Computed values

formula  symmetry  theory  electron occupation of the 5f subshell per neptunium atom  occupied Np 5f band centre relative to the VBM [eV]  electron occupation of the 2p subshell per oxygen atom  occupied O 2p band centre relative to the VBM [eV]
tetragonal Np3KRb4O12  I4/mmm, #139  r²SCAN+U  3.6  -1.58  4.6  -2.05